Calculated properties

* RuGd2O6 (C2/c, monoclinic), 155Gd Mössbauer spectroscopy: r2SCAN mean isomer shift against a source in SmPd3 0.54 mm/s